revPBE predicts that ordered Cd₂P₃I₀.₅Cl₀.₅ in C2, No. 5 has a volume of the unit cell (24 atoms) of 595.0 Å³.
HSE06+D3(BJ) predicts that VSTe in R3̄m, No. 166 has a volume of the unit cell (hexagonal axes, Z = 6) of 375.2 Å³.
HSE predicts that KPdCrF₆ in F4̄3m, No. 216 has a unit cell volume (Z = 4) of 542.2 Å³ and a volume per atom of 15.06 Å³.
PBE+D3 predicts that In₂GaN₃ in P3̄m1, No. 164 has a cell volume (Z = 1) of 70.27 Å³.
SCAN gives tetragonal cesium superoxide a cell volume of 136.7 Å³ and a number of atoms in the cell of 6.
PET-OMat-S (machine-learned potential) gives ordered Sc₃Sn₀.₅Ge₀.₅S₂ in C2/m, No. 12 a unit cell volume of 466.2 Å³ and a number of atoms in the cell of 24.
r²SCAN predicts that Sc(CN₂)F in Pmmm, No. 47 has a conventional cell volume (5 atoms) of 71.40 Å³.
DFT-LDA gives CrB-type titanium monoboride a unit-cell volume (Z = 4) of 81.21 Å³.
r²SCAN predicts that LaAu₂AlGe in P4/nmm, No. 129 has a volume of the unit cell (10 atoms) of 208.1 Å³.
r²SCAN gives HfTaTi₂O₈ in C2/m, No. 12 a unit cell volume (24 atoms) of 273.3 Å³.
r²SCAN gives Hf₂IrGe in P2₁/m, No. 11 a cell volume (8 atoms) of 150.0 Å³.
r²SCAN predicts that CaAuH in Cmcm has a volume of the conventional unit cell of 206.3 Å³ and a number of formula units Z of 4.
r²SCAN gives Hf2InN in R3m a unit cell volume (hexagonal axes) of 201.2 Å³ and a number of atoms in the cell of 12.
r2SCAN+U predicts that CrSn₂V₃(PO₄)₆ in P1, No. 1 has a unit cell volume of 457.2 Å³ and a number of atoms in the cell of 36.
r²SCAN predicts that Rb2Ti6O13 in C2/m has a cell volume V of 546.4 Å³ and a number of formula units Z of 2.
GGA-PBE predicts that MnCo3 in P4/mmm has a cell volume of 42.28 Å³ and a number of atoms in the cell of 4.
r²SCAN predicts that Al₆NP₂As₃ in P3m1, No. 156 has a unit cell volume (Z = 1) of 238.5 Å³.
HSE gives FrAgSnCl₅F in P1, No. 1 a volume of the unit cell (Z = 1) of 297.4 Å³.
r2SCAN+rVV10 predicts that Rb₂LiAgCl₆ in I4/mmm, No. 139 has a unit cell volume (Z = 2) of 510.4 Å³.
r²SCAN predicts that Sc₅Y₃N₈ in R3̄m, No. 166 has a unit cell volume (hexagonal axes) of 604.3 Å³ and a number of formula units Z of 3.
r²SCAN gives InGa6As4Sb3 in Cm a unit cell volume (Z = 2) of 730.0 Å³ and a volume per atom of 26.07 Å³.
r²SCAN predicts that MnV₄N₅ in Cm, No. 8 has a cell volume of 172.2 Å³ and a number of atoms in the cell of 20.
SCAN gives RbGeBi in P6₃mc, No. 186 a volume of the conventional unit cell (6 atoms) of 217.1 Å³.
HSE gives LaCoAlGa in Cmc2₁, No. 36 a volume of the conventional unit cell (16 atoms) of 297.1 Å³ and a volume per atom of 18.57 Å³.